Simulation summary

C<sub>7</sub>H<sub>4</sub>NO<sub>4</sub>Rh in P2<sub>1</sub>/c; r²SCAN+rVV10; V<sub>zz</sub>(N) 6.70 ×10²¹ V/m²; EFG asymmetry parameter η at the N site 0.74; N quadrupolar coupling constant C<sub>Q</sub> (absolute value) 3.31 MHz; highest pure quadrupole resonance frequency of nitrogen 3.10 MHz; V<sub>zz</sub>(Rh) -4.56 ×10²¹ V/m²; EFG asymmetry parameter η at the Rh site 0.88
Ba2CuZnO4 in P4/mmm, neutral H interstitial, 32-atom cell, from the pure elements; vdW-DF2; energy of formation 0.44 eV
Na<sub>2</sub>LaAcSe<sub>4</sub> in P2/m; r²SCAN+rVV10; energy above the convex hull 3 meV/atom; cohesive energy per atom 4.65 eV atom⁻¹; theoretical density 5.21 g/cc; E<sub>form</sub> (SOC) -2.002 eV atom⁻¹
Ag<sub>3</sub>(AsO<sub>4</sub>)<sub>2</sub> in P-1; r2SCAN meta-GGA; average atomic basin volume of silver from Bader analysis 17.2 Å³; average atomic basin volume of arsenic from Bader analysis 7.8 Å³; average atomic basin volume of oxygen from Bader analysis 14.4 Å³